HgSbO₂ (R3̄m, #166) by DFT-PBEsol (remark: doubtful: it relaxed to a cell whose proportions differ from the given one's by over 8%) → unit cell volume (hexagonal axes, Z = 3) 231.0 Å³
SrIr₂Si₂ (I4/mmm, #139) by DFT-r2SCAN → cell volume 178.3 Å³, number of formula units Z 2